{"formula": "Ca4Ni3(CN)2C", "sg": "C2/m", "xc": "DFT (r2SCAN)", "compression modulus [GPa]": 84}
{"formula": "triclinic GaFeMn2O6", "sg": "No. 1", "xc": "r2SCAN+U", "compression modulus [GPa]": 191}
{"formula": "orthorhombic CuSbAs2", "sg": "No. 31", "xc": "DFT (r2SCAN)", "compression modulus [GPa]": 66}
{"formula": "rock-salt calcium oxide", "sg": "No. 225", "experimental value": "bulk modulus 114.7 GPa (cubic)", "xc": "r2SCAN+rVV10", "compression modulus [GPa]": 120}
{"formula": "tetragonal Al2SeS2", "sg": "No. 109", "xc": "r2SCAN+rVV10", "compression modulus [GPa]": 34}
{"formula": "Ti3Sn", "sg": "Cmcm", "xc": "DFT (r2SCAN)", "compression modulus [GPa]": 117}
{"formula": "triclinic C9H13EuN4O9", "sg": "No. 2", "xc": "r2SCAN+rVV10", "compression modulus [GPa]": 33}
{"formula": "rhombohedral Al2MgTeSeS2", "sg": "No. 160", "xc": "r2SCAN+rVV10", "compression modulus [GPa]": 35}
{"formula": "hexagonal AlFe3U2", "sg": "No. 194", "xc": "SevenNet-0 (machine-learned potential)", "remark": "doubtful: it relaxed to a cell whose proportions differ from the given one's by over 8%", "compression modulus [GPa]": 90}
{"formula": "hexagonal TmCsS2", "sg": "No. 194", "xc": "r2SCAN+rVV10", "compression modulus [GPa]": 50}
{"formula": "TiPdAl5", "sg": "P4/mmm", "xc": "DFT (r2SCAN)", "compression modulus [GPa]": 118}
{"formula": "tetragonal Ga2Au2Sr", "sg": "No. 129", "xc": "DFT (PBEsol)", "compression modulus [GPa]": 80}
{"formula": "LaBi3Te6", "sg": "C2/m", "xc": "DFT (r2SCAN)", "compression modulus [GPa]": 18}
{"formula": "tetragonal Zn2PdY3", "sg": "No. 123", "xc": "DFT (r2SCAN)", "compression modulus [GPa]": 74}
{"formula": "tetragonal AlNi4", "sg": "No. 87", "xc": "DFT (PBEsol)", "compression modulus [GPa]": 209}
{"formula": "ThCr2Si2-type BaCo2As2", "sg": "I4/mmm", "xc": "DFT (r2SCAN)", "compression modulus [GPa]": 71}